formula  space group  method  remark  result
Ba2ZnSbN  P21/m  r2SCAN+SOC  The undoped crystal's own electrons and holes change the coefficient by 10 μV/K or more up to 10¹⁸ per cm³ at 600 K and up to 10¹⁹ at 900 K, and the second set's often at heavier doping and lower temperature too. Those values hang on the gap, and on giving electrons and holes the same relaxation time. r2SCAN usually makes a gap too narrow. HSE06 gives these bands a gap of 0.96 eV  smallest principal value of intrinsic σ/τ at 300 K 6.4e-06 ×10¹⁸ per Ω m s; smallest principal value of intrinsic σ/τ at 600 K 0.0067 ×10¹⁸ per Ω m s; smallest principal value of intrinsic σ/τ at 900 K 0.077 ×10¹⁸ per Ω m s
B2 ZrRu  Pm-3m, No. 221  r2SCAN+SOC  The undoped crystal's own electrons and holes change the coefficient by 10 μV/K or more up to 10²¹ per cm³ at 300 K, up to 10²¹ at 600 K and up to 10²¹ at 900 K, and the second set's often at heavier doping and lower temperature too. Those values hang on the overlap, and on giving electrons and holes the same relaxation time. HSE06 gives these bands no gap  intrinsic σ/τ at 300 K 460 ×10¹⁸ per Ω m s; intrinsic σ/τ at 600 K 470 ×10¹⁸ per Ω m s; intrinsic σ/τ at 900 K 470 ×10¹⁸ per Ω m s
Cs7Au5O2  Immm  HSE06+SOC  -  intrinsic σ/τ at 900 K 0.00025 ×10¹⁸ per Ω m s
pyrite-type PdSb2  -  HSE06+SOC  -  intrinsic σ/τ at 300 K 160 ×10¹⁸ per Ω m s; intrinsic σ/τ at 600 K 160 ×10¹⁸ per Ω m s; intrinsic σ/τ at 900 K 170 ×10¹⁸ per Ω m s
Cu2ZnGeSe2S2  Fmm2, No. 42  r2SCAN+SOC  The undoped crystal's own electrons and holes change the coefficient by 10 μV/K or more up to 10¹⁸ per cm³ at 600 K and up to 10¹⁹ at 900 K, and the second set's often at heavier doping and lower temperature too. Those values, of which some even have their sign reversed, hang on the gap, and on giving electrons and holes the same relaxation time. r2SCAN usually makes a gap too narrow. HSE06 gives these bands a gap of 1.13 eV  undoped conductivity σ along lattice vector a divided by scattering time τ at 300 K 0.00077 ×10¹⁸ per Ω m s; undoped conductivity σ along lattice vector a divided by scattering time τ at 600 K 0.096 ×10¹⁸ per Ω m s; undoped conductivity σ along lattice vector a divided by scattering time τ at 900 K 0.68 ×10¹⁸ per Ω m s; relaxation-time-normalized electrical conductivity of the undoped crystal parallel to the b axis at 300 K 0.00050 ×10¹⁸ per Ω m s; relaxation-time-normalized electrical conductivity of the undoped crystal parallel to the b axis at 600 K 0.076 ×10¹⁸ per Ω m s; relaxation-time-normalized electrical conductivity of the undoped crystal parallel to the b axis at 900 K 0.58 ×10¹⁸ per Ω m s
Ca2PtO4  Cmmm, No. 65  r2SCAN+SOC  -  undoped conductivity σ along lattice vector a divided by scattering time τ at 900 K 0.00021 ×10¹⁸ per Ω m s; relaxation-time-normalized electrical conductivity of the undoped crystal parallel to the b axis at 900 K 0.00022 ×10¹⁸ per Ω m s; conductivity-to-relaxation-time ratio (undoped, c direction, 900 K) 0.00047 ×10¹⁸ per Ω m s
rhombohedral Bi2Se3  R-3m  r2SCAN+SOC  The undoped crystal's own electrons and holes change the coefficient by 10 μV/K or more up to 10¹⁸ per cm³ at 300 K, up to 10¹⁹ at 600 K and up to 10²⁰ at 900 K, and the second set's often at heavier doping and lower temperature too. Those values, of which some even have their sign reversed, hang on the gap, and on giving electrons and holes the same relaxation time. r2SCAN usually makes a gap too narrow. HSE06 gives these bands a gap of 0.09 eV  undoped conductivity σ along lattice vector a divided by scattering time τ at 300 K 0.23 ×10¹⁸ per Ω m s; undoped conductivity σ along lattice vector a divided by scattering time τ at 600 K 1.3 ×10¹⁸ per Ω m s; undoped conductivity σ along lattice vector a divided by scattering time τ at 900 K 3.6 ×10¹⁸ per Ω m s; conductivity-to-relaxation-time ratio (undoped, c direction, 300 K) 0.075 ×10¹⁸ per Ω m s; conductivity-to-relaxation-time ratio (undoped, c direction, 600 K) 0.33 ×10¹⁸ per Ω m s; conductivity-to-relaxation-time ratio (undoped, c direction, 900 K) 0.85 ×10¹⁸ per Ω m s
2H-GaSb  -  r2SCAN+SOC  The undoped crystal's own electrons and holes change the coefficient by 10 μV/K or more up to 10¹⁹ per cm³ at 600 K and up to 10¹⁹ at 900 K, and the second set's often at heavier doping and lower temperature too. Those values, of which some even have their sign reversed, hang on the gap, and on giving electrons and holes the same relaxation time. r2SCAN usually makes a gap too narrow. HSE06 gives these bands a gap of 0.50 eV  intrinsic σ/τ at 300 K 0.012 ×10¹⁸ per Ω m s; intrinsic σ/τ at 600 K 0.29 ×10¹⁸ per Ω m s; intrinsic σ/τ at 900 K 1.2 ×10¹⁸ per Ω m s
Pt5InP  P4/mmm, No. 123  HSE06+SOC  -  undoped conductivity σ along lattice vector a divided by scattering time τ at 300 K 190 ×10¹⁸ per Ω m s; undoped conductivity σ along lattice vector a divided by scattering time τ at 600 K 190 ×10¹⁸ per Ω m s; undoped conductivity σ along lattice vector a divided by scattering time τ at 900 K 200 ×10¹⁸ per Ω m s; conductivity-to-relaxation-time ratio (undoped, c direction, 300 K) 310 ×10¹⁸ per Ω m s; conductivity-to-relaxation-time ratio (undoped, c direction, 600 K) 310 ×10¹⁸ per Ω m s; conductivity-to-relaxation-time ratio (undoped, c direction, 900 K) 320 ×10¹⁸ per Ω m s
Hg2ZnSe3  Cc, No. 9  HSE06+SOC  -  undoped electrical conductivity over relaxation time along the best-conducting direction at 300 K 0.00012 ×10¹⁸ per Ω m s; undoped electrical conductivity over relaxation time along the best-conducting direction at 600 K 0.035 ×10¹⁸ per Ω m s; undoped electrical conductivity over relaxation time along the best-conducting direction at 900 K 0.28 ×10¹⁸ per Ω m s; second-largest eigenvalue of the σ/τ tensor at zero doping and 300 K 0.00012 ×10¹⁸ per Ω m s; second-largest eigenvalue of the σ/τ tensor at zero doping and 600 K 0.033 ×10¹⁸ per Ω m s; second-largest eigenvalue of the σ/τ tensor at zero doping and 900 K 0.27 ×10¹⁸ per Ω m s
Mg3In2Se6  R3, No. 146  r2SCAN+SOC  -  undoped conductivity σ along lattice vector a divided by scattering time τ at 900 K 0.00060 ×10¹⁸ per Ω m s; conductivity-to-relaxation-time ratio (undoped, c direction, 900 K) 0.00060 ×10¹⁸ per Ω m s
MgHgS2  P-4m2, No. 115  r2SCAN+SOC  -  intrinsic σ/τ at 900 K 0.00065 ×10¹⁸ per Ω m s
Ba5PtSe4  I4/mmm, No. 139  r2SCAN+SOC  The undoped crystal's own electrons and holes change the coefficient by 10 μV/K or more up to 10¹⁸ per cm³ at 900 K, and the second set's often at heavier doping and lower temperature too. Those values hang on the gap, and on giving electrons and holes the same relaxation time. r2SCAN usually makes a gap too narrow  undoped conductivity σ along lattice vector a divided by scattering time τ at 900 K 0.0042 ×10¹⁸ per Ω m s
CaAg2O4  I4_1/a, No. 88  r2SCAN+SOC  The undoped crystal's own electrons and holes change the coefficient by 10 μV/K or more up to 10¹⁸ per cm³ at 900 K, and the second set's often at heavier doping and lower temperature too. Those values hang on the gap, and on giving electrons and holes the same relaxation time. r2SCAN usually makes a gap too narrow. HSE06 gives these bands a gap of 2.48 eV  undoped conductivity σ along lattice vector a divided by scattering time τ at 900 K 0.0055 ×10¹⁸ per Ω m s; conductivity-to-relaxation-time ratio (undoped, c direction, 900 K) 0.0030 ×10¹⁸ per Ω m s
BaPdO3  P6_3mc, No. 186  r2SCAN+SOC  -  undoped conductivity σ along lattice vector a divided by scattering time τ at 900 K 5.8e-05 ×10¹⁸ per Ω m s; conductivity-to-relaxation-time ratio (undoped, c direction, 900 K) 0.00027 ×10¹⁸ per Ω m s
LaY2N3  C2/m  HSE06+SOC  -  intrinsic σ/τ at 600 K 0.00042 ×10¹⁸ per Ω m s; intrinsic σ/τ at 900 K 0.026 ×10¹⁸ per Ω m s